Simulation summary

| Compound | Space group | System | Theory | Result |
|---|---|---|---|---|
| AlBaFGe | P4/nmm, No. 129 | at 600 K | r²SCAN | κ-weighted median phonon group velocity for transport along the least conductive direction 1.7 km s⁻¹; median relaxation time of heat-carrying phonons along the lowest-κ direction 11 ps |
| Br₂NbSe₂ | C2/m, No. 12 | at 600 K | r2SCAN+rVV10 | κ-weighted median phonon group velocity for transport along the most conductive direction 2.1 km s⁻¹; τ_median of heat carriers along the axis of largest κ 8.7 ps |
| MgO₃Sn₂ | Pnma, No. 62 | at 600 K | r²SCAN | κ-weighted median phonon group velocity for transport along the most conductive direction 1.8 km s⁻¹; τ_median of heat carriers along the axis of largest κ 3.1 ps |
| Bi₂STe₂ | R3m, No. 160 | at 300 K | r2SCAN+rVV10 | κ-weighted median phonon group velocity for transport along the least conductive direction 1.1 km s⁻¹; median relaxation time of heat-carrying phonons along the lowest-κ direction 79 ps |
| B₃Ga₂Li₂O₉Rb | P2/c, No. 13 | at 600 K | r²SCAN | κ-weighted median phonon group velocity for transport along the least conductive direction 1.4 km s⁻¹; median relaxation time of heat-carrying phonons along the lowest-κ direction 3.7 ps |
| WTeSe | C2/m | at 300 K | r2SCAN+rVV10 | κ-weighted median phonon group velocity for transport along the least conductive direction 1.0 km s⁻¹; median relaxation time of heat-carrying phonons along the lowest-κ direction 130 ps |
| AgIrO₆Te | P3̄1c, No. 163 | at 600 K | r²SCAN | κ-weighted median phonon group velocity for transport along the least conductive direction 1.1 km s⁻¹; median relaxation time of heat-carrying phonons along the lowest-κ direction 6.1 ps |
| CsPr(SO4)2 | Pnna | at 300 K | r²SCAN | κ-weighted median phonon group velocity for transport along the most conductive direction 1.5 km s⁻¹; τ_median of heat carriers along the axis of largest κ 5.4 ps |
| Br₂CuO₂Sr₂ | I4/mmm, No. 139 | at 300 K | r2SCAN+rVV10 | κ-weighted median phonon group velocity for transport along the most conductive direction 2.0 km s⁻¹; τ_median of heat carriers along the axis of largest κ 6.1 ps |
| WMoO4 | Cmmm | at 600 K | r2SCAN+U | κ-weighted median phonon group velocity for transport along the most conductive direction 3.3 km s⁻¹; τ_median of heat carriers along the axis of largest κ 6.2 ps |
| C₂₂H₁₂MnO₈ | P1̄, No. 2 | at 300 K | r2SCAN+rVV10 | κ-weighted median phonon group velocity for transport along the most conductive direction 2.9 km s⁻¹; τ_median of heat carriers along the axis of largest κ 4.2 ps |
| KNdS₂ | R3̄m, No. 166 | at 300 K | r2SCAN+rVV10 | κ-weighted median phonon group velocity for transport along the least conductive direction 1.6 km s⁻¹; median relaxation time of heat-carrying phonons along the lowest-κ direction 24 ps |
| CdI2-type tin diselenide | - | at 300 K | r2SCAN+rVV10 | κ-weighted median phonon group velocity for transport along the least conductive direction 1.3 km s⁻¹; median relaxation time of heat-carrying phonons along the lowest-κ direction 79 ps |
| Cu2CoSiO5 | C2/m | at 300 K | r2SCAN+U | κ-weighted median phonon group velocity for transport along the least conductive direction 2.2 km s⁻¹; median relaxation time of heat-carrying phonons along the lowest-κ direction 14 ps |
| CrSe₄Te | C2/m, No. 12 | at 600 K | r2SCAN+rVV10 | κ-weighted median phonon group velocity for transport along the least conductive direction 0.86 km s⁻¹; median relaxation time of heat-carrying phonons along the lowest-κ direction 20 ps |
| CrMoSe₄ | P6̄m2, No. 187 | at 300 K | r2SCAN+rVV10 | κ-weighted median phonon group velocity for transport along the least conductive direction 1.1 km s⁻¹; median relaxation time of heat-carrying phonons along the lowest-κ direction 75 ps |